Simulation summary

Pb3C2Ge in P3m1
functional: PBE
unit cell volume: 141.8 Å³
number of atoms in the cell: 6
volume per atom: 23.64 Å³

KBiS2 in R-3m
functional: PET-MAD-S 1.6+D3(BJ) (machine-learned potential)
cell volume (hexagonal axes, Z = 3): 321.8 Å³

Rb2TaSI5 in I4mm
functional: r2SCAN
cell volume: 736.2 Å³
number of formula units Z: 2

orthorhombic BiVTi₂Zr₄ in Amm2
functional: HSE06
volume of the conventional unit cell: 328.6 Å³
number of atoms in the cell: 16
volume per atom: 20.54 Å³

orthorhombic C₃S₂Cl₄ in Cmcm
functional: r²SCAN+D4
unit-cell volume (Z = 4): 812.2 Å³

NbSSe in P-6m2
functional: LDA
unit cell volume (12 atoms): 229.9 Å³

SrLaAgIn in F-43m
functional: r2SCAN
volume of the conventional unit cell (Z = 4): 486.9 Å³

hexagonal CdTe
functional: PBE
unit cell volume (4 atoms): 145.1 Å³
volume per atom: 36.28 Å³

monoclinic NbHfSiGe in P2₁/m
functional: r2SCAN
volume of the conventional unit cell (8 atoms): 133.7 Å³

Ga2ScInN4 in P4mm
functional: PET-OMAD-S (machine-learned potential)
unit cell volume: 86.35 Å³
number of formula units Z: 1

monoclinic TaMgCaN₃ in P2₁/m
functional: r2SCAN
unit-cell volume: 142.4 Å³
number of formula units Z: 2
volume per atom: 11.87 Å³

cubic PuFeRa₂O₆ in Fm-3m
functional: r²SCAN+U
conventional cell volume (40 atoms): 599.2 Å³